Calculated properties

compound, symmetry, method, result
Mn2NiCuAs2, P-4m2, r2SCAN, shear modulus 42 GPa; modulus of elasticity 112 GPa
MgGaAl, "I41/amd, tetragonal", r2SCAN, ρ 3.76 g/cm^3; energy relative to competing phases 78 meV per atom; E_coh per atom 2.75 eV/atom; total DOS at the Fermi energy 0.38 per eV per atom